First-principles data

| Formula | Space group | Method | Result |
|---|---|---|---|
| RuCoNi2Si8 | Cm | SevenNet-0 (machine-learned potential) | unit cell volume (Z = 2) 328.4 Å³ |
| SrMg4Sb2Te2 | R-3m | optB86b-vdW | unit cell volume (hexagonal axes, 27 atoms) 768.4 Å³ |
| CoPdSi | P4/nmm | revTPSS | unit cell volume 73.98 Å³; number of formula units Z 2 |
| ilmenite-type LiAsO3 | R-3 | r²SCAN | unit cell volume (hexagonal axes) 283.7 Å³; number of formula units Z 6 |
| CaY2Pt3 | P4/mmm | optB88-vdW | unit cell volume (Z = 1) 128.4 Å³ |
| CaLaSc2Ta4O12 | Pmmm | r²SCANh | unit-cell volume 500.4 Å³; number of formula units Z 2 |
| V5S8 | C2/m | r²SCAN | unit cell volume 452.1 Å³; number of atoms in the cell 26 |
| Ag2Al | P-62m | optB88-vdW | unit cell volume 155.1 Å³; number of formula units Z 3 |
| Li6Cu2In | Immm | HSE | unit-cell volume (18 atoms) 286.3 Å³ |
| aluminum phosphate (AlPO4) | I-4 | r²SCAN | unit cell volume 185.3 Å³; number of atoms in the cell 12 |
| CuGaSeS | Pmm2 | HSE | unit-cell volume 81.80 Å³; number of formula units Z 1; volume per atom 20.45 Å³ |
| NaBiZr2O6 | Amm2 | MACE-MPA-0 (machine-learned potential) | volume of the unit cell 299.9 Å³; number of formula units Z 2 |